First-principles data

## Ti9O17 (P-1)
r²SCAN+U results
electron mass (at 3° from b): 1.3 m_e
electron mass (at 4° from the normal to the bc plane): 4.0 m_e
electron mass (normal to the ab plane): 39 m_e

## CoReAs$_{2}$ (P6$_{3}$/mmc, hexagonal)
HSE06 hybrid DFT results
volume: 14.4 Å³ per atom

## BaSrV2O7 (C2)
r2SCAN meta-GGA results
formation energy: -3.00 eV per atom

## LaAgTe$_{2}$ (Amm2, orthorhombic)
r²SCAN+rVV10 shifted to the HSE06 gap results
refractive index at long wavelengths: 3.17
electronic permittivity: 10.0
refractive index at 589 nm: 3.55
birefringence at long wavelengths: 0.133
birefringence at 589 nm: 0.216
onset of direct absorption at 1 per μm: 1.19 eV

## Ca$_{12}$Ag$_{6}$Al (Im$\bar{3}$, cubic)
r2SCAN meta-GGA results
plasma frequency: 2.29 eV
rms Fermi velocity: 2.88 ×10⁵ m/s
resistivity times mean free path: 29.5 ×10⁻¹⁶ Ω m²

## sodalite-type Mg$_{4}$P$_{6}$N$_{12}$S, holes
HSE06+SOC results
remark: The holes are so heavy that they may hop rather than move in bands, which the calculation assumes
highest power factor over relaxation time (300 K): 20 ×10¹⁰ W/(m K² s)
highest power factor over relaxation time (600 K): 25 ×10¹⁰ W/(m K² s)
highest power factor over relaxation time (900 K): 26 ×10¹⁰ W/(m K² s)

## AlGa$_{3}$N$_{4}$ (P$\bar{4}$3m, cubic)
r2SCAN meta-GGA results
volume: 11.2 Å³ per atom

## CaPd$_{2}$As (Pnma, orthorhombic)
r2SCAN meta-GGA results
absorption of a small sphere in water (400 to 700 nm): 16 μm²/μm³
absorption of a small sphere in water (700 to 1350 nm): 6.5 μm²/μm³

## YSc$_{3}$Ga$_{2}$ (Immm, orthorhombic)
r2SCAN meta-GGA results
plasma frequency: 1.48 eV
rms Fermi velocity: 1.99 ×10⁵ m/s
resistivity times mean free path: 49.3 ×10⁻¹⁶ Ω m²
lowest plasma frequency: 0.73 eV
highest plasma frequency: 1.83 eV
resistivity times mean free path along best axis: 36.4 ×10⁻¹⁶ Ω m²

## HfGe$_{5}$N$_{8}$ (F$\bar{4}$3m, cubic)
SevenNet-0 (machine-learned potential) results
shear modulus (Hill average): 79.97 GPa
Young's modulus (Hill average): 214.7 GPa
highest zone-centre vibration of the computed cell: 891.1 cm⁻¹
energy of mixing from Ge3N4 and Hf3N4 in the Fd-3m structure: 71.92 meV/atom
Poisson's ratio (Hill average): 0.342
longitudinal speed of sound in a polycrystal: 6.842 km/s

## Cu2MgSnTe4 (I-4)
r²SCAN+rVV10 results
formation energy: -0.35 eV per atom

## PbSnTe$_{2}$ (R3m, rhombohedral), Sn-on-Pb antisite, in the growth that favours it most
r²SCAN+rVV10 with HSE06 band edges results
remark: further charges may be stable
formation energy with Fermi level at valence band top (charge 0): 0.02 eV

## BeGeAs$_{2}$ (I$\bar{4}$2d, tetragonal), (101) slab
r²SCAN+rVV10 results
surface energy: 1.12 J/m²

## Cd7ZnTe8 (F-43m), Te on Cd's site, site 4a at 0 0 0, in the growth that favours it most
r²SCAN+rVV10 with HSE06 band edges results
remark: further charges may be stable
formation energy with Fermi level at valence band top (charge +2): 0.78 eV
formation energy with Fermi level at valence band top (charge +1): 0.94 eV
formation energy with Fermi level at valence band top (charge 0): 1.51 eV

## Zn2CrSbO6 (P21/m)
HSE06 hybrid DFT results
sizes of the largest moments within atomic spheres (Cr): 2.48 μB

## MgPt$_{2}$Zn$_{2}$ (P4/mbm, tetragonal)
r2SCAN meta-GGA results
colour CIELAB (L*): 79
colour CIELAB (a*): 1
colour CIELAB (b*): 2
colour CIELAB (C*): 2